Al2O3 (R3m), +3% biaxial strain in the (0001) plane; r2SCAN meta-GGA; energy relative to the unstrained cell 27.11 meV/atom; mean in-plane stress, positive in tension 15.48 GPa